| crystal | symmetry | theory | remark | result |
|---|---|---|---|---|
| Ag2ZrTeO6 | R-3 | r2SCAN | - | magnetic moment 0.00 μB per formula unit |
| BaAg2Hg2O4 | P4/nbm | r2SCAN+rVV10 | - | magnetic moment 0.00 μB per formula unit |
| NbVS4 | C2/m | EV93 | another spin order may be lower | magnetic moment per formula unit 1.81 μB |
| Zr2Co3Ga | P63/mmc | PBE | - | total magnetic moment 0.00 μB/formula unit |
| Fe6PbO8 | I4/mmm | r2SCAN | - | net magnetic moment 0.00 μB per formula unit |
| Al2CrSe4 | I4/m | r2SCAN | the magnetic order is undecided | total magnetic moment 4.00 μB per formula unit |
| Mg8UO4(SO4)7 | Cmm2 | r2SCAN0 | - | total spin moment 0.00 μB/formula unit |
| La3GeC | Pnma | r2SCAN | the magnetic order is undecided | total magnetic moment per formula unit 0.6 μB |
| Sr2N | R-3m | rev-vdW-DF2 | - | net magnetic moment per f.u. 0.00 μB |
| Fe4MnCoPt4Ni2 | P4mm | PBEsol | another spin order may be lower | total magnetic moment per formula unit 19.20 μB |
| phospham | P212121 | r2SCAN | - | magnetic moment 0.00 μB/formula unit |
| Na5Y3Bi2O10 | C2/m | r2SCAN+rVV10 | - | net magnetic moment 0.00 μB per formula unit |
| BaCa3 | P4/mmm | r2SCAN | - | net moment 0.00 μB/formula unit |
| Fe2Rh3Pt3 | Pmmm | r2SCAN | - | net magnetic moment 8.74 μB per formula unit |
| HoAgSe2 | P212121 | r2SCAN | 4f moments left out | net magnetic moment 0.00 μB/formula unit |
| HfTiZr4Ga4 | P4/m | r2SCAN+SOC | another spin order may be lower | magnetic moment 3.62 μB/formula unit |
| BaZn4SiAs2 | P4/mmm | r2SCAN | - | magnetic moment 0.00 μB/formula unit |
| Ba2AgSb | Fm-3m | HSE06 | - | total spin moment 0.00 μB/formula unit |
| BaVO2H | P4/mmm | sX-LDA | other calculations of this phase find no net moment | net magnetic moment 2.0 μB per formula unit |
| CdRhF6 | R-3 | vdW-DF-C09 | - | magnetic moment 0.89 μB/formula unit |
| VSnTaS6 | P3m1 | rVV10 | another spin order may be lower | net magnetic moment 1.08 μB/formula unit |
| MnFeF5 | Pnma | r2SCAN+U | - | total moment μ_tot 0.00 μB per formula unit |
| CuTiSbTe2 | P-3m1 | r2SCAN | - | magnetic moment 0.00 μB per formula unit |
| Ti3AlSnB3 | P-6m2 | r2SCAN | - | total spin moment 0.00 μB/formula unit |
| LaB2 | P6/mmm | r2SCAN | - | magnetic moment 0.00 μB per formula unit |
| Ce2TeH4 | R-3m | LDA | another spin order may be lower | total magnetic moment 1.99 μB per formula unit |
| NbSe2Br2 | C2/m | optB86b-vdW | - | net moment 0.00 μB/formula unit |
| CaTh2N2F4 | I4/mmm | r2SCAN | - | total spin moment 0.00 μB per formula unit |
| AcScO3 | R-3c | r2SCAN+rVV10 | - | net moment 0.00 μB/formula unit |
| Ni5SbO8 | Immm | r2SCAN+U | the magnetic order is undecided | net moment 1.00 μB/formula unit |
| La8FePd2 | C2/m | r2SCAN | - | magnetic moment 0.00 μB/formula unit |
| Hf5RhSb2 | I4/mcm | r2SCAN | the magnetic order is undecided | magnetic moment 0.6 μB per formula unit |